Computed values

compound & space group & system & theory & result \\
\hline
SnInAuCu$_3$ & P3m1, No. 156 & - & HSE06 hybrid DFT & formation energy 0.0 eV per atom \\
C$_8$H$_6$Te$_2$ & P2$_1$/c, No. 14 & external pressure of 1 GPa & PBE0-1/3 & calculated smallest direct gap 3.755 eV \\
Ti6CoCu5 & Cmm2 & - & r2SCAN meta-GGA & density of states within about 0.4 eV of the Fermi level 0.726 states/eV per atom \\
trigonal SiO$_2$(10$\bar{1}$0) on orthorhombic LaFeO$_3$(110) & - & - & r2SCAN+rVV10 with HSE06 band edges & valence offset (film less substrate) -1.93 eV; conduction offset (film less substrate) 2.27 eV \\
Li$_2$NaS$_9$ & Imm2, No. 44 & - & r2SCAN+D3(BJ)-ATM & density of states within about 0.4 eV of the Fermi level 0.173 states/eV per atom \\
AuPt$_4$La$_2$P$_3$ & P$\bar{4}$m2, No. 115 & - & r2SCAN meta-GGA & formation energy -1.0 eV per atom \\
LaOI & P4/nmm & - & r2SCAN+rVV10 & distance to the next valence band 0.00 eV \\
BaLuCo4O7 & Pna21 & - & r2SCAN+U & electrons per atom (filled shells, Co 3d) 7.1; band centre from the valence band top (filled shells, Co 3d) -3.24 eV; electrons per atom (filled shells, O 2p) 5.2; band centre from the valence band top (filled shells, O 2p) -3.32 eV \\
NbLi$_2$O$_3$ & C2/m, No. 12 & - & r2SCAN meta-GGA & mean longitudinal polar phonon 70 meV \\
C$_{28}$H$_{10}$F$_{10}$ & P$\bar{1}$, No. 2 & - & r2SCAN+rVV10 & mean Bader charge (C) 0.22 e; mean Bader charge (H) 0.07 e; mean Bader charge (F) -0.67 e \\
Ba2AgSi3 & Fmmm & - & r2SCAN meta-GGA & colour CIELAB (L*) 70; colour CIELAB (a*) -4; colour CIELAB (b*) 1; colour CIELAB (C*) 4 \\
Rh2Pd5Au6Hg2Cd12 & Cmmm & (010) surface & RPBE & adsorption energy of O by RPBE 2.65 eV; adsorption energy of OOH by RPBE 4.12 eV; adsorption energy of O less that of OOH by RPBE -1.47 eV \\